Task: estimate the r²SCAN+rVV10 result for Ni2FeCl7 [P1].
Answer: density 3.36 g/cm³, energy above competing phases 32 meV/atom and cohesive energy 3.50 eV/atom

Q: What does r2SCAN give for KBaAsO₄ [Pnma]?
A: The density is 4.43 g/cm³, the energy above competing phases is -21 meV/atom and the cohesive energy is 4.75 eV/atom.

Task: estimate the PBEsol result for YPbS₂ [P4/mmm].
Answer: density 6.476 g/cm³, mean distance to the nearest neighbour 2.844 Å, mean distance from Y to its 6 nearest neighbours 2.848 Å and mean distance from Pb to its 6 nearest neighbours 2.848 Å

Q: What does r2SCAN give for Ca₂Ir₃Be [R3̄m]?
A: The density is 11.02 g/cm³ and the states at Fermi level is 0.75 per eV per atom.

Q: What does r2SCAN give for Ba₂Ti₂Fe₂As₄O [I4/mmm]?
A: The density is 5.83 g/cm³, the cohesive energy is 4.67 eV/atom and the states at Fermi level is 0.38 per eV per atom.

Q: What does r²SCAN+D4 give for Si₃H₃OBr₇·H₂O [P1]?
A: The density is 2.71 g/cm³ and the energy above competing phases is 132 meV/atom.

Task: estimate the vdW-DF-cx result for PbSnS₂ [Pmc2₁].
Answer: density 6.59 g/cm³ and energy above competing phases 9 meV/atom
In experiments on PbSnS2 (teallite, Pnma), the density is 6.4 g/cm³.

Task: estimate the r2SCAN result for SrB₂C₆ [P6/mmm].
Answer: density 2.68 g/cm³, cohesive energy 6.88 eV/atom and states at Fermi level 0.023 per eV per atom

Q: What does r²SCAN+rVV10 give for Hf(SeO3)2 [P21/c]?
A: The density is 5.15 g/cm³, the energy above competing phases is 34 meV/atom and the cohesive energy is 5.05 eV/atom.

Task: estimate the r²SCAN+U+rVV10 result for α-chromium tetrafluoride [P4₂/mnm].
Answer: density 3.57 g/cm³ and energy above competing phases 9 meV/atom
As measured, CrF4 (amorphous) has a density of 2.89 g/cm³.

Task: estimate the r²SCAN+rVV10 result for KYSiSe₄ [C2/m].
Answer: density 3.61 g/cm³, energy above competing phases 70 meV/atom and cohesive energy 4.34 eV/atom

Q: What does r²SCAN+rVV10 give for wurtzite aluminum nitride?
A: The density is 3.28 g/cm³, the energy above competing phases is -1655 meV/atom and the cohesive energy is 5.95 eV/atom.
Experimentally, it has a density of 3.26 g/cm³ (point group 6mm) and a cohesive energy of 266 kcal/mol.